First-principles data

- Mg$_6$SbPN$_2$ (space group P4/mmm, No. 123), carriers: electrons: a thermal average over PBEsol's bands (fitted to HSE06's) electrons' conductivity mass on HSE06's bands 0.280 mₑ